Crystal & Space group & System & Functional & Remark & Result \\
\hline
CsBaTaS$_{4}$ & P2$_{1}$/m, #11 & - & r²SCAN+rVV10 & - & Pugh ratio (K/G) 2.20; P-wave velocity V$_{P}$ 2.24 km/s; transverse acoustic velocity 1.19 km/s; Debye velocity 1.33 km/s; T$_{Debye}$ 124 K; minimum lattice thermal conductivity 0.25 W m⁻¹ K⁻¹ \\
In$_{3}$Ga$_{2}$Sb$_{5}$ & R3m, #160 & - & PBEsol & - & elastic tensor component C$_{33}$ 88.04 GPa; elastic tensor component C$_{44}$ 21.00 GPa; Poisson's ratio (Hill) 0.283; Vickers hardness (empirical model) 3.489 GPa; polycrystalline longitudinal sound velocity 3.678 km/s; transverse elastic wave velocity in the polycrystal 2.025 km/s \\
Rb2LaGdO4 & P-3m1 & - & r2SCAN & - & largest on-site spin moment (sphere-integrated) 6.88 Bohr magnetons \\
NbMnIrAl (110) surface & F$\bar{4}$3m, #216 & 6.4 Å thin film & PBEsol+DMFT & - & largest screened d-shell local moment in the paramagnetic phase 3.143 Bohr magnetons; instantaneous d-shell moment (maximum over sites) 3.387 Bohr magnetons \\
GdV$_{x}$Ti$_{1-x}$O$_{3}$ (x = 0.375) & Pnma, #62 & random substitutional alloy & r²SCAN+U & - & volume per atom 12 Å^3/atom \\
BaSmCuSe2S & Cmcm & - & HSE06 & 4f levels left out & calculated VBM–CBM gap 1.8 eV \\
SiAsS$_{3}$ & C2/m, #12 & CB electrons & r²SCAN+SOC & - & S (600 K, doping 1e+18 cm⁻³) -681 μV K⁻¹; S (600 K, doping 1e+19 cm⁻³) -483 μV K⁻¹; S (600 K, doping 1e+20 cm⁻³) -291 μV K⁻¹; S (600 K, doping 1e+21 cm⁻³) -130 μV K⁻¹ \\
Sb2Te5 & Fdd2 & - & PBEsol & - & density 5.433 g/cc; nearest-neighbor distance averaged over all atoms 2.778 angstrom; length of lattice vector a 11.73 angstrom; unit cell dimension b 26.43 angstrom; average of the 3 shortest interatomic distances from the Sb site 2.860 angstrom \\
Ba$_{3}$Cu$_{2}$O$_{5}$ & Cmcm, #63 & - & r2SCAN & - & density 6.13 g/cc; formation energy ΔE$_{cp}$ relative to the most competing phases 3 meV per atom; E$_{coh}$ 4.87 eV per atom \\
NaLiCa4Sb2O2 & I4/mmm & - & G0W0 with spin-orbit coupling & - & calculated VBM–CBM gap 1.6 eV \\
Ca$_{2}$AgAlS$_{4}$ & I$\bar{4}$2m, #121 & - & PBEsol & - & static dielectric constant κ 8 \\
MgHfO3 & R3c & - & HSE06+BSE & - & binding energy E$_{bind}$ of the lowest momentum-direct exciton 0.815 eV; energy of the first bright exciton 6.171 eV; index of refraction n at a wavelength of 589 nm accounting for electron-hole attraction 2.051 \\
CaLaCrTiO$_{6}$ & Pc, #7 & - & r²SCAN+U and HSE06 & - & ion-clamped dielectric constant 4.95; ionic dielectric constant ε$_{ion}$ 22.9; optical refractive index 2.23; optical birefringence 0.009; optical reflectivity at photon energies below E$_{g}$ 0.144; α$_{e}$ 15.6 Å³ per formula unit \\
Na4Sc3CrO8 & R-3m & - & r²SCAN+SOC & - & Cr orbital magnetic moment (spin quantization axis along a) -0.024 Bohr magnetons \\
BeSO$_{4}$·4H$_{2}$O & I$\bar{4}$c2, #120 & - & r²SCAN, static, by perturbation theory & - & largest static nonlinear optical coefficient d for parallel polarisations 0.26 pm/V; static Kurtz–Perry effective NLO coefficient d$_{KP}$ 0.19 pm/V \\
titanium monosilicide (210) on top of beryllium silicon nitride (010) & - & - & r²SCAN+rVV10 with HSE06 band edges & this method failed a lab check: a barrier's change between two metals on one substrate & n-SBH 3.45 eV; p-SBH 3.05 eV \\